We ran r2SCAN on CoAuCu (P3m1, No. 156) (+2% biaxial strain in the (11-20) plane) and found that its lowest optical phonon at the zone centre (negative if imaginary) is 52.10 cm⁻¹. We ran PBEsol on TiCrRu5Ir (Amm2, No. 38) (at 12 GPa) and found that its lowest optical phonon at the zone centre (negative if imaginary) is 116.1 cm⁻¹.